Within DFT-LDA, trigonal ZnHg₂PbTe₄ (space group P3m1) is found to have a unit cell volume (Z = 1) of 273.2 Å³. hexagonal RuMoTi₂N₄ (space group P-6m2) was studied in HSE, where its unit cell volume (8 atoms) equals 77.46 Å³. Within SevenNet-l3i5 (machine-learned potential), monoclinic Zn₄MgSeTe₄ (space group Cm) is found to have a unit cell volume of 586.1 Å³ and a number of formula units Z of 2. orthorhombic AlZn₅Y₆ (space group Cmmm) was studied in PET-OMAD-S (machine-learned potential), where its unit cell volume equals 528.3 Å³ and its number of formula units Z equals 2. Within r²SCAN, cubic VAu₃Se₄ (space group P-43m) is found to have a unit cell volume of 217.1 Å³ and a number of atoms in the cell of 8. Within OFR2, L10 iron platinum (space group P4/mmm) is found to have a unit cell volume of 27.06 Å³, a number of atoms in the cell of 2 and a volume per atom of 13.53 Å³. cubic AlY₃ (space group Pm-3m) was studied in r²SCAN, where its unit cell volume (Z = 1) equals 110.2 Å³. monoclinic Ga₂Ag₂SSe₃ (space group C2) was studied in DFT-LDA, where its unit cell volume equals 363.4 Å³ and its number of atoms in the cell equals 16. monoclinic WNbO₄ (space group P2/c) was studied in r²SCAN+U, where its unit cell volume (12 atoms) equals 142.2 Å³ and its volume per atom equals 11.85 Å³. Within r²SCAN+rVV10, trigonal Zr₂CCl₂ (space group P-3m1) is found to have a unit cell volume of 91.55 Å³ and a number of atoms in the cell of 5. tetragonal In₄NaK₃Te₈ (space group P422) was studied in GGA-PBEsol, where its unit cell volume equals 519.7 Å³ and its number of formula units Z equals 1. monoclinic YAcRb₂Se₄ (space group P2/m) was studied in r²SCAN, where its unit cell volume equals 269.9 Å³ and its number of atoms in the cell equals 8.